DFT results

[optB86b-vdW] Bi4SnTe7 (space group P-3m1): calculated density = 7.47 g/cm^3, energy relative to competing phases = 4 meV per atom
[r2SCAN meta-GGA] Na3AlF6 (space group R-3): calculated density = 2.95 g/cm^3, cohesive energy (E_coh) = 4.60 eV atom⁻¹ [experiment: Na3AlF6 (cryolite, P21/c): density 3 g/cm³]
[r²SCAN+rVV10] BaRh3O6 (space group C2/m): calculated density = 6.16 g/cm^3, cohesive energy (E_coh) = 5.12 eV atom⁻¹, N(EF) = 0.34 per eV per atom
[r2SCAN meta-GGA] Lu2Hf5Zr2C (space group P-3m1): calculated density = 10.91 g/cm^3, cohesive energy (E_coh) = 6.08 eV atom⁻¹, N(EF) = 1.18 per eV per atom
[DFT (PBE)] RbTa2Se4 (space group P-6m2), no spin: calculated density = 6.73 g/cm^3, cohesive energy (E_coh) = 4.92 eV atom⁻¹, N(EF) = 0.37 per eV per atom
[r2SCAN meta-GGA] RbTlI3Br (space group I4mm): calculated density = 4.59 g/cm^3, energy relative to competing phases = 33 meV per atom, cohesive energy (E_coh) = 2.22 eV atom⁻¹
[r2SCAN meta-GGA] Cs2LiAlF6 (space group Fm-3m): calculated density = 4.50 g/cm^3, energy relative to competing phases = 77 meV per atom, cohesive energy (E_coh) = 4.56 eV atom⁻¹
[r2SCAN meta-GGA] Ta2NiC2 (space group Immm): calculated density = 14.18 g/cm^3, cohesive energy (E_coh) = 7.17 eV atom⁻¹, N(EF) = 0.22 per eV per atom
[r²SCAN+rVV10] PbBiO2I (space group P4/mmm): calculated density = 8.65 g/cm^3, cohesive energy (E_coh) = 3.81 eV atom⁻¹
[DFT (PBEsol)] 3C-SiC, (001) plane strained biaxially by -1.2%: calculated density = 3.273 g/cm^3, mean nearest-neighbor separation = 1.876 Å, shortest bond length from C to its first coordination sphere = 1.876 Å, longest C–neighbour distance in the first coordination sphere = 1.876 Å, (001) out-of-plane strain = 0.834 % [experiment: unstrained SiC (cubic, F-43m): density 3.2 g/cm³ (298 K)]
[r2SCAN meta-GGA] CaZrPt (space group F-43m): calculated density = 7.37 g/cm^3, energy relative to competing phases = 349 meV per atom, cohesive energy (E_coh) = 4.97 eV atom⁻¹, N(EF) = 1.02 per eV per atom
[DFT (PBEsol)] hcp Mg (space group P6_3/mmc): calculated density = 1.794 g/cm^3, mean nearest-neighbor separation = 3.157 Å, unit-cell parameter a = 3.180 Å, c = 5.137 Å, mean bond length between the Mg site and its 12 nearest neighbours = 3.169 Å [experiment: density 1.74 g/cm³ (cast), a = 3.203, c = 5.2 Å (hcp)]